Calculations on Ga5Al3Sb4As4 (space group Amm2) (-3% uniaxial strain along [100]) with SCAN yield a calculated Eg of 0.17 eV.